Simulation summary

Compound & Symmetry & Method & Result \\
\hline
monoclinic MgPb$_2$SnSeS$_3$ & Pm, #6 & SCAN & unit cell volume 196.0 Å³; number of atoms in the cell 8; volume per atom 24.51 Å³ \\
ThCr2Si2-type TlCo$_2$S$_2$ & - & DFT-r2SCAN & volume of the unit cell (10 atoms) 188.3 Å³; volume per atom 18.83 Å³ \\
hexagonal Zr$_6$PtSn$_2$ & P-62m, #189 & DFT-r2SCAN & cell volume (9 atoms) 199.3 Å³; volume per atom 22.15 Å³ \\
trigonal CaAu$_2$AgZn$_2$ & P-3m1, #164 & BEEF-vdW & volume of the unit cell (Z = 1) 122.1 Å³ \\